Compound & Space group & System & Method & Remark & Result \\
\hline
Y2Ru2Ga & Immm & - & SevenNet-0 (machine-learned potential) & - & frequency of the lowest Γ-point optical mode (negative values denote imaginary frequencies) 80.79 cm^-1 \\
Sr2Ca6Ir & Fm-3m & - & PBEsol with spin–orbit coupling & - & plasma frequency ωp 2.3 eV; rms electron speed at EF 0.30 ×10⁶ m/s; spin-summed density of states at the Fermi energy 0.90 per eV per atom; electron-phonon coupling strength 0.16; transport e-ph coupling strength (λtr) 0.15; energy below which phonons contribute 50% of the transport coupling constant λtr 8.3 meV \\
BePt2S3 & No. 119 & temperature: 300, mass of: Pt, mass: 65.4 & Boltzmann equation in r2SCAN, with Pt's mass set to 65.4 & - & directionally averaged κL at 300 K from the r2SCAN phonon BTE with one element's mass altered 64.01 W m-1 K-1; lattice thermal conductivity along the most conductive direction at 300 K (BTE, r2SCAN, atomic mass of one element changed) 79.28 W m-1 K-1; lattice thermal conductivity along the least conductive direction at 300 K (BTE, r2SCAN, one element's atomic mass modified) 33.48 W m-1 K-1; κ_lat anisotropy ratio (max/min) at 300 K from the r2SCAN phonon BTE with mass substitution on a single element 2.37; orientationally averaged lattice thermal conductivity κl at 300 K with monoisotopic elements and mass substitution on one species (Peierls–Boltzmann equation, r2SCAN) 65.13 W m-1 K-1; mean phonon Γ/ω at 300 K (r2SCAN BTE, atomic mass of one species altered) 0.29 % \\
R-3c alumina(01-12)/P3121 aluminum arsenate (01-12) interface & - & - & r2SCAN+rVV10 & - & d_min (film–substrate) 1.76 Å \\
Te2O3F2 & No. 2 & aluminum at the tellurium position, site 2i at 0.12 0.4 0.22 & r2SCAN+rVV10 with HSE06 band edges & further charges may be stable & (0/1-) charge transition level above the VBM 1.38 eV; (0/1-) charge transition level below the CBM 3.28 eV \\
Sr10Bi4O3 & No. 139 & - & r2SCAN+rVV10 & - & second-order elastic constant C11 76.5 GPa; second-order elastic constant C12 29.3 GPa; second-order elastic constant C13 30.2 GPa; second-order elastic constant C33 42.2 GPa; second-order elastic constant C44 25.5 GPa; second-order elastic constant C66 31.6 GPa \\
La2SeCl2 & R-3m & - & r2SCAN+rVV10 & - & colour parameter L* 62; a* value 3; CIELAB b* (+ yellow, − blue) 7; CIELAB chroma 8 \\
Ca4SmO(BO3)3 (samarium calcium oxoborate) & No. 8 & - & DFT (r2SCAN) & - & n-type DOS effective mass 0.75 m_0; CB effective density of states at 300 K 1.6e+19 cm^-3; gap to the next-higher conduction band 0.49 eV; mh 3.2 m_0; effective hole mass for density of states calculations 3.4 m_0; effective density of states in the valence band at 300 K 1.6e+20 cm^-3 \\